Calculated properties

Within r2SCAN meta-GGA, monoclinic BaGa$_{2}$MgSb$_{4}$Sr in #8 is found to have an avg. 1NN shell distance (Sb site) of 2.816 Å.